derived from AMSET without the carriers' screening of phonons (r2SCAN's bands fitted to HSE06's, with spin-orbit coupling), and from the phonons' Boltzmann equation (r2SCAN+rVV10) run on In3 Sb1 Te3 in Cm, temperature: 300 finished: figure of merit zT at 600 K and optimal hole doping, with κl scaled from its 300 K value = 0.52
derived from AMSET without the carriers' screening of phonons (r2SCAN's bands fitted to HSE06's, with spin-orbit coupling), and from the phonons' Boltzmann equation (r2SCAN) run on stannite Cu2CdSiTe4 in I-42m finished: figure of merit zT at 600 K and optimal hole doping, with κl scaled from its 300 K value = 0.497